DFT results

r2SCAN predicts that Ba2CuAu6Ge (R-3m) has an energy above the convex hull of 66 meV per atom, an E_coh of 3.72 eV per atom, a DOS(E_F) of 0.42 per eV per atom, a Sommerfeld parameter γ from the bare DOS at E_F of 9.9 mJ/(mol K²), a density of 10.97 g/cm3 and a SOC-corrected formation energy of -0.479 eV per atom.
r2SCAN gives sodium protactinium oxide (Na4PaO5) (I4/m, no. 87) an energy above the convex hull of 40 meV per atom, an E_coh of 4.87 eV per atom, a DOS(E_F) of 0.51 per eV per atom, a Sommerfeld parameter γ from the bare DOS at E_F of 12.0 mJ/(mol K²), a density of 5.05 g/cm3 and a SOC-corrected formation energy of -2.422 eV per atom.
r2SCAN predicts that La2Ni4As3P (P-4m2, no. 115) has an energy above the convex hull of 31 meV per atom, an E_coh of 4.80 eV per atom, a DOS(E_F) of 0.40 per eV per atom, a Sommerfeld parameter γ from the bare DOS at E_F of 9.4 mJ/(mol K²) and a density of 7.66 g/cm3.
r2SCAN gives ScHfAu (P4mm) an energy above the convex hull of 78 meV per atom, an E_coh of 5.11 eV per atom, a DOS(E_F) of 0.70 per eV per atom, a Sommerfeld parameter γ from the bare DOS at E_F of 4.98 mJ/(mol K²), a density of 11.3 g/cm3 and a SOC-corrected formation energy of -0.532 eV per atom.
r2SCAN predicts that ScPd4Sn intermetallic (C2/m, no. 12) has an energy above the convex hull of 57 meV per atom, an E_coh of 4.65 eV per atom, a DOS(E_F) of 0.44 per eV per atom, a Sommerfeld parameter γ from the bare DOS at E_F of 6.24 mJ/(mol K²), a density of 9.89 g/cm3 and a SOC-corrected formation energy of -0.696 eV per atom.
r2SCAN gives WMnRu2 intermetallic (Fm-3m, no. 225) an energy above the convex hull of 0.0 meV per atom, an E_coh of 6.08 eV per atom, a DOS(E_F) of 0.24 per eV per atom, a Sommerfeld parameter γ from the bare DOS at E_F of 2.24 mJ/(mol K²), a density of 12.77 g/cm3 and a SOC-corrected formation energy of -0.128 eV per atom.
r2SCAN predicts that Y2CrFe (R3m) has an energy above the convex hull of 227 meV per atom, an E_coh of 3.88 eV per atom, a DOS(E_F) of 0.87 per eV per atom, a Sommerfeld parameter γ from the bare DOS at E_F of 8.20 mJ/(mol K²) and a density of 4.88 g/cm3.
r2SCAN gives Mg2Pt2Zn3 intermetallic (C2/m, no. 12) an energy above the convex hull of 37 meV per atom, an E_coh of 3.31 eV per atom, a DOS(E_F) of 0.34 per eV per atom, a Sommerfeld parameter γ from the bare DOS at E_F of 5.67 mJ/(mol K²), a density of 9.14 g/cm3 and a SOC-corrected formation energy of -0.549 eV per atom.
Experimentally, SrSi (CrB type (CaSi isotype), Cmcm) has a density of 3.39 g/cm³ (single crystal). r2SCAN predicts that strontium monosilicide (SrSi) (Cmcm, no. 63) has an energy above the convex hull of 20 meV per atom, an E_coh of 3.76 eV per atom, a DOS(E_F) of 0.42 per eV per atom, a Sommerfeld parameter γ from the bare DOS at E_F of 1.96 mJ/(mol K²) and a density of 3.45 g/cm3.
r2SCAN predicts that BaMgPt intermetallic (P4/nmm, no. 129) has an energy above the convex hull of 0.0 meV per atom, an E_coh of 3.90 eV per atom, a DOS(E_F) of 0.28 per eV per atom, a Sommerfeld parameter γ from the bare DOS at E_F of 1.98 mJ/(mol K²), a density of 7.26 g/cm3 and a SOC-corrected formation energy of -0.720 eV per atom.
r2SCAN gives Ni2Pd6Zn intermetallic (Fmmm, no. 69) an energy above the convex hull of 21 meV per atom, an E_coh of 4.08 eV per atom, a DOS(E_F) of 0.79 per eV per atom, a Sommerfeld parameter γ from the bare DOS at E_F of 16.74 mJ/(mol K²) and a density of 10.95 g/cm3.
r²SCAN+rVV10 predicts that barium platinum antimonide (Ba3Pt2Sb4) (C2/m, no. 12) has an energy above the convex hull of 61 meV per atom, an E_coh of 4.34 eV per atom, a DOS(E_F) of 0.35 per eV per atom, a Sommerfeld parameter γ from the bare DOS at E_F of 7.47 mJ/(mol K²), a density of 7.93 g/cm3 and a SOC-corrected formation energy of -0.978 eV per atom.